## tetragonal FeCu₃ (P4/mmm)
SevenNet-l3i5 (machine-learned potential) results
unit cell volume (4 atoms): 47.82 Å³

## orthorhombic PaNiGa₂ (Cmcm)
DFT-r2SCAN results
unit cell volume (16 atoms): 273.1 Å³

## orthorhombic Zr₇NbNi (Fmm2)
DFT-HSE06 results
unit cell volume (36 atoms): 750.9 Å³

## hexagonal Sc₂Os₁₂P₇ (P6̄)
DFT-r2SCAN results
unit cell volume: 298.2 Å³
number of formula units Z: 1

## PtNiAl2 (Fm-3m)
GAM results
unit cell volume: 215.3 Å³
number of atoms in the cell: 16
volume per atom: 13.46 Å³

## orthorhombic Rb₂CdO₂ (Pbcn)
DFT-PBEsol results
unit cell volume (20 atoms): 415.5 Å³

## L12 Ni₃Al
DFT-PBEsol results
unit cell volume: 43.60 Å³
number of formula units Z: 1
volume per atom: 10.90 Å³

## 3C-SiC
vdW-DF2 results
unit cell volume: 86.56 Å³
number of formula units Z: 4

## rhombohedral BaTiO₃
PBE+SOC results
unit cell volume (hexagonal axes, Z = 3): 200.4 Å³

## VAu3 (I4/mmm)
SevenNet-l3i5 (machine-learned potential) results
remark: not the ground state; doubtful: it relaxed to a cell whose proportions differ from the given one's by over 8%
unit cell volume: 137.8 Å³
number of atoms in the cell: 8

## orthorhombic Y₂Al₂GeSi (Amm2)
DFT-r2SCAN results
unit cell volume (12 atoms): 239.2 Å³

## hexagonal Th₇Rh₃ (P6₃mc)
MS2 results
unit cell volume: 523.4 Å³
number of formula units Z: 2

## monoclinic Ni₃Al₅ (C2/m)
DFT-r2SCAN results
unit cell volume: 206.7 Å³
number of atoms in the cell: 16

## monoclinic ZnP₄O₁₁ (P2₁/c)
DFT-r2SCAN results
unit cell volume (Z = 4): 829.4 Å³
volume per atom: 12.96 Å³

## tetragonal TiSi₂C₃ (I4̄m2)
PET-OMat-S (machine-learned potential) results
unit cell volume (12 atoms): 137.3 Å³

## orthorhombic Nd₂Co₃Al₅ (Ibam)
DFT-PBE results
unit cell volume: 696.4 Å³
number of atoms in the cell: 40

## cubic ordered In₀.₇₅Al₀.₂₅P (P4̄3m)
r²SCANh results
unit cell volume (8 atoms): 193.1 Å³

## tetragonal BaNiIn₆ (P4/mmm)
DFT-r2SCAN results
unit cell volume (8 atoms): 205.3 Å³
volume per atom: 25.66 Å³

## orthorhombic TaNbO₅ (Cmmm)
DFT-PBEsol results
unit cell volume (28 atoms): 526.0 Å³
volume per atom: 18.79 Å³

## InP
PET-MAD-S 1.6 (machine-learned potential) results
unit cell volume (Z = 4): 205.7 Å³
volume per atom: 25.71 Å³

## rhombohedral MgPb₄Se₂Te₃ (R3m)
PET-OMat-S (machine-learned potential) results
unit cell volume (hexagonal axes): 1250 Å³
number of formula units Z: 3

## monoclinic CdSnI₃Br (Cm)
DFT (LDA) results
unit cell volume (Z = 2): 418.5 Å³

## tetragonal NiZnGa (P4₂/mmc)
DFT (LDA) results
unit cell volume: 84.79 Å³
number of atoms in the cell: 6

## tetragonal CaIr₂SiPb (I4mm)
PET-OMAD-S (machine-learned potential) results
unit cell volume (10 atoms): 195.5 Å³
volume per atom: 19.55 Å³

## monoclinic MgAl₂TiO₆ (P2₁/c)
DFT-r2SCAN results
unit cell volume (40 atoms): 414.4 Å³

## orthorhombic MoPtNi (Imm2)
DFT-PBE results
unit cell volume: 83.88 Å³
number of atoms in the cell: 6

## rhombohedral Zn₂GaAl (R3̄m)
r²SCAN+rVV10 results
unit cell volume (hexagonal axes): 184.3 Å³
number of formula units Z: 3

## rhombohedral Y₂ZnGaSiAsO₂ (R3m)
r²SCAN+rVV10 results
unit cell volume (hexagonal axes): 415.4 Å³
number of atoms in the cell: 24
volume per atom: 17.31 Å³

## triclinic Ce₄C₄Br₃ (P1̄)
DFT-r2SCAN results
unit cell volume (Z = 2): 511.5 Å³
volume per atom: 23.25 Å³

## hexagonal NaBaV₃O₉ (P6̄c2)
DFT-r2SCAN results
unit cell volume (Z = 2): 474.0 Å³

## orthorhombic Cu₂Pd₄AuSn (Amm2)
PET-MAD-S 1.6 (machine-learned potential) results
unit cell volume (16 atoms): 242.3 Å³

## Tl2SrNb2O7 (C2/m)
r²SCAN+rVV10 results
unit cell volume: 356.6 Å³
number of formula units Z: 2
volume per atom: 14.86 Å³